Task: estimate the r2SCAN+U result for orthorhombic FrMnGaF6 in No. 74.
Answer: unit cell volume (36 atoms) 587.2 Å³

Task: estimate the DFT (PBEsol) result for WMoO5 in Amm2.
Answer: unit cell volume (14 atoms) 183.5 Å³ and volume per atom 13.11 Å³

Task: estimate the PET-MAD-S 1.6 (machine-learned potential) result for MgCdO2 in P4/mmm.
Answer: unit cell volume (4 atoms) 46.19 Å³ and volume per atom 11.55 Å³

Q: What does r2SCAN+rVV10 give for trigonal ordered Ba0.5Sr0.5AgBi in No. 164?
A: The unit cell volume is 185.9 Å³ and the number of atoms in the cell is 6.

Q: What does r2SCAN meta-GGA give for chalcopyrite copper indium sulfide in No. 122?
A: The unit cell volume is 339.4 Å³, the number of formula units Z is 4 and the volume per atom is 21.21 Å³.

Task: estimate the r2SCAN meta-GGA result for tetragonal Pt2CuSn in No. 139.
Answer: unit cell volume (Z = 2) 124.0 Å³

Task: estimate the DFT (PBEsol) result for cubic CuPb2 in No. 225.
Answer: unit cell volume (Z = 4) 293.8 Å³

Task: estimate the r2SCAN meta-GGA result for cubic Ti3TaO in No. 221.
Answer: unit cell volume (5 atoms) 71.97 Å³

Q: What does r2SCAN meta-GGA give for Ho2SiO4Te in Pbcm?
A: The unit cell volume (32 atoms) is 462.7 Å³.

Q: What does HSE06+D3 give for monoclinic InSH in No. 6?
A: The unit cell volume is 135.7 Å³, the number of atoms in the cell is 6 and the volume per atom is 22.61 Å³.

Q: What does DFT-LDA give for hexagonal manganese diphosphide (MnP2) in No. 191 (remark: not the ground state; doubtful: it relaxed to a cell whose proportions differ from the given one's by over 8%)?
A: The unit cell volume (Z = 1) is 36.85 Å³ and the volume per atom is 12.28 Å³.

Task: estimate the PBE0-1/3+SOC result for tetragonal BaRaPb2F8 in No. 123.
Answer: unit cell volume 227.5 Å³ and number of atoms in the cell 12

Q: What does PET-MAD-S 1.6 (machine-learned potential) give for tetragonal Cs2PoI6 in No. 87 (remark: doubtful)?
A: The unit cell volume is 852.8 Å³ and the number of atoms in the cell is 18.

Task: estimate the DFT (PBEsol) result for trigonal Sr3In3Ge2NbO14 in No. 150.
Answer: unit cell volume 336.5 Å³, number of atoms in the cell 23 and volume per atom 14.63 Å³

Task: estimate the MACE-MPA-0 (machine-learned potential) result for tetragonal barium tungstate.
Answer: unit cell volume 423.4 Å³ and number of atoms in the cell 24

Q: What does r2SCAN+rVV10 give for orthorhombic Bi3SbS6 in No. 36?
A: The unit cell volume is 1049 Å³ and the number of formula units Z is 4.

Task: estimate the PET-OMat-S (machine-learned potential) result for monoclinic yttrium niobate (YNbO4) in No. 13.
Answer: unit cell volume 151.4 Å³, number of atoms in the cell 12 and volume per atom 12.62 Å³

Q: What does rev-vdW-DF2 give for rhombohedral Ge3Sn11 in No. 160?
A: The unit cell volume (hexagonal axes, 42 atoms) is 1447 Å³.

Q: What does DFT (PBEsol) give for monoclinic GaAl5As6 in No. 6?
A: The unit cell volume (12 atoms) is 274.8 Å³ and the volume per atom is 22.90 Å³.

Q: What does r2SCAN+rVV10 give for monoclinic CsSbSe3 in No. 4?
A: The unit cell volume is 352.0 Å³ and the number of atoms in the cell is 10.

Task: estimate the r2SCAN meta-GGA result for tetragonal Ta4Ni4Ir5 in No. 87.
Answer: unit cell volume 370.8 Å³ and number of formula units Z 2

Task: estimate the r2SCAN+rVV10 result for rhombohedral Sc4S in No. 166.
Answer: unit cell volume (hexagonal axes, 15 atoms) 339.6 Å³ and volume per atom 22.64 Å³

Q: What does SevenNet-0 (machine-learned potential) give for monoclinic Rh3Co3Ru2 in No. 10?
A: The unit cell volume is 103.2 Å³ and the number of atoms in the cell is 8.

Q: What does r2SCAN meta-GGA give for TaWMo2P4 in Pmm2?
A: The unit cell volume is 236.3 Å³ and the number of formula units Z is 2.

Task: estimate the r2SCAN+rVV10 result for tetragonal NaPdN in No. 123.
Answer: unit cell volume (Z = 1) 46.53 Å³

Task: estimate the r2SCAN meta-GGA result for orthorhombic IrPtAl2 in No. 67.
Answer: unit cell volume (16 atoms) 227.7 Å³

Task: estimate the r2SCAN+SOC result for tetragonal ordered Cu4Si0.5Ge0.5 in No. 83.
Answer: unit cell volume 118.5 Å³ and number of atoms in the cell 10

Task: estimate the DFT (PBE) result for rhombohedral TiTaSi2 in No. 166.
Answer: unit cell volume (hexagonal axes, 12 atoms) 201.1 Å³

Task: estimate the r2SCAN+rVV10 result for monoclinic Na2MgSc2Te5 in No. 12.
Answer: unit cell volume (40 atoms) 1116 Å³

Q: What does r2SCAN+rVV10 give for monoclinic ScAs3Se6 in No. 10?
A: The unit cell volume is 487.8 Å³ and the number of atoms in the cell is 20.

Task: estimate the SevenNet-l3i5 (machine-learned potential) result for orthorhombic ordered Cs0.5K0.5NbO3 in No. 38.
Answer: unit cell volume (20 atoms) 296.6 Å³ and volume per atom 14.83 Å³

Task: estimate the DFT-LDA result for monoclinic CSi2O6 in No. 5.
Answer: unit cell volume 180.9 Å³ and number of formula units Z 2